Calculated properties

Ba2ZrSnO6 (P4/mmm); PBEsol; cell volume V (10 atoms) 143.7 Å³
SrRuSb2 (P4/nmm); PET-OMAD-S (machine-learned potential); cell volume V 204.4 Å³; number of atoms in the cell 8
AlCu2Mo (F-43m); RPBE; unit-cell volume (Z = 4) 227.4 Å³
TiC (I4/mmm); PBEsol; unit cell volume 39.61 Å³; number of formula units Z 2
gallium tribromide (P21/c); RPBE (remark: it relaxed far from the starting structure); cell volume V 897.1 Å³; number of formula units Z 4
ScAgIn2 (Fm-3m); HSE03; unit-cell volume 344.3 Å³; number of formula units Z 4; volume per atom 21.52 Å³
gamma-CuTi; EAM (force field); cell volume V (4 atoms) 59.39 Å³; volume per atom 14.85 Å³
AuPd2Zr2 (Cmcm); PBEsol; unit cell volume 356.8 Å³; number of atoms in the cell 20
Fe3CuNa2O8 (C2/m); r²SCAN; unit cell volume 318.9 Å³; number of formula units Z 2
potassium trimolybdate (Fmm2); r²SCAN; unit cell volume 775.2 Å³; number of atoms in the cell 60
ZnKAs (P-6m2); r²SCAN; volume of the unit cell 79.08 Å³; number of atoms in the cell 3
AgLiF4 (Cmc21); r2SCAN+rVV10; volume of the unit cell (Z = 4) 289.4 Å³
cubic Laves phase V2Zr; PBE; unit cell volume (24 atoms) 397.4 Å³
Sn2SrSe4 (Fdd2); PBEsol (remark: it relaxed far from the starting structure); unit cell volume (Z = 32) 6489 Å³
B20 CrGe (P213); PBEsol; conventional cell volume 103.8 Å³; number of atoms in the cell 8; volume per atom 12.98 Å³
Nb3N2 (C2/m); PBEsol; unit cell volume 1941 Å³; number of formula units Z 32; volume per atom 12.13 Å³
rhodium triarsenide (Im-3); AM05; cell volume 602.6 Å³; number of formula units Z 8; volume per atom 18.83 Å³
yttrium sesquichloride (C2/m); PBE; unit cell volume (20 atoms) 550.9 Å³
FeSi64 (P-43m); r²SCAN; unit-cell volume 1292 Å³; number of atoms in the cell 65
TiPtBiO6 (C2); r2SCAN+rVV10; volume of the unit cell (72 atoms) 837.4 Å³
PbZr4Ge (Imma); GAM; cell volume V 533.4 Å³; number of formula units Z 4
CdYKCl6 (P-31c); r2SCAN+rVV10; unit cell volume (Z = 2) 532.3 Å³
AlGeSiO6 (P2); PET-OMAD-S (machine-learned potential); volume of the unit cell (Z = 1) 144.1 Å³; volume per atom 16.01 Å³
V6Zn2NiO18 (P-1); PBE+U; volume of the conventional unit cell (27 atoms) 315.9 Å³
PtRh2Sr2 (Immm); r²SCAN; cell volume (Z = 2) 225.6 Å³
ordered In0.4Ga0.6N (C2); GFN1-xTB (tight binding); unit cell volume 287.7 Å³; number of atoms in the cell 20; volume per atom 14.38 Å³
Al2ZnS2Se2 (Cmm2); PBE; volume of the conventional unit cell 318.7 Å³; number of formula units Z 2
ThMnSe3 (Cmcm); r2SCAN+rVV10; cell volume 475.4 Å³; number of formula units Z 4
In4Sb3N (P-43m); LAK; unit cell volume 248.3 Å³; number of formula units Z 1
Al2Hg (Fm-3m); WC; volume of the unit cell (12 atoms) 242.5 Å³; volume per atom 20.21 Å³
CuYS2 (P21/c); r²SCAN; unit cell volume 297.3 Å³; number of formula units Z 4; volume per atom 18.58 Å³
metacinnabar (mercury sulfide); PET-OMAD-S (machine-learned potential); volume of the conventional unit cell (8 atoms) 202.6 Å³; volume per atom 25.33 Å³